formula & symmetry & system & theory & remark & result \\
\hline
V$_{5}$Si$_{3}$/Si(110) contact, with segregated In & - & - & r2SCAN & - & interface energy 1.68 J/m² \\
BaAgAuGeSe$_{4}$ & C2 & - & r2SCAN+rVV10 & - & bulk modulus 36 GPa \\
CuTiS2 & R3m & - & HSE06 & - & sizes of the largest moments within atomic spheres (Ti) 0.68 μB \\
CrNb$_{4}$S$_{8}$ & P6$_{3}$/mmc & dilute Cu impurity & r2SCAN & it replaces Cr; with a chemical potential of -2.48 eV for the replaced atom & heat of solution from its element -0.54 eV \\
melilite-type Nd$_{2}$Be$_{2}$SiO$_{7}$ & - & - & r2SCAN & - & electronic permittivity 3.49; ionic permittivity 6.82; refractive index 1.87; birefringence 0.040; reflectance below the gap 0.092; electronic polarisability 14.7 Å³ per formula unit \\
La2RhAu2 & C2/m & - & r2SCAN & - & elastic constant (C11) 85.2 GPa; elastic constant (C12) 58.0 GPa; elastic constant (C13) 64.2 GPa; elastic constant (C22) 110 GPa; elastic constant (C23) 64.5 GPa; elastic constant (C33) 96.3 GPa \\
Sr$_{2}$CoSbO$_{6}$ & P2$_{1}$/c & - & r2SCAN+U & - & hole mass (along b) 0.57 m_e; hole mass (at 3° from a) 1.3 m_e; hole mass (at 3° from the normal to the ab plane) 14 m_e \\
Ba$_{3}$Fe$_{2}$RuO$_{9}$ & P-3m1 & - & r2SCAN+U & - & plasma frequency 0.96 eV; rms Fermi velocity 1.01 ×10⁵ m/s; resistivity times mean free path 56.9 ×10⁻¹⁶ Ω m²; lowest plasma frequency 0.84 eV; highest plasma frequency 1.01 eV; resistivity times mean free path along best axis 52.4 ×10⁻¹⁶ Ω m² \\
Nb$_{3}$Si$_{2}$ & P4/mbm & point defect Ta$_{\mathrm{Nb}}$ (6-fold site), 1 in 18 & HSE12s & - & density of states within about 0.4 eV of the Fermi level 0.445 states/eV per atom \\
high-temperature lanthanum orthoborate & - & - & r2SCAN & - & vibrational free energy (50 K) 89 meV/atom; vibrational free energy (100 K) 87 meV/atom; vibrational free energy (200 K) 78 meV/atom; vibrational free energy (298 K) 61 meV/atom; vibrational free energy (600 K) -22 meV/atom; vibrational free energy (1000 K) -183 meV/atom \\
Mg$_{4}$Pt$_{2}$GaSi & P-6m2 & - & r2SCAN & - & lattice constant a 4.316 Å; lattice constant c 8.563 Å; density 7.035 g/cm³; mean distance to the nearest neighbour 2.660 Å \\
(H$_{3}$O)LiSO$_{4}$ & Pna2$_{1}$ & hole transport & HSE06 + spin-orbit coupling & The holes are so heavy that they may hop rather than move in bands, which the calculation assumes & Seebeck coefficient at 300 K (doping 1e+18 per cm³) 766 μV/K; Seebeck coefficient at 300 K (doping 1e+19 per cm³) 568 μV/K; Seebeck coefficient at 300 K (doping 1e+20 per cm³) 370 μV/K; Seebeck coefficient at 300 K (doping 1e+21 per cm³) 178 μV/K \\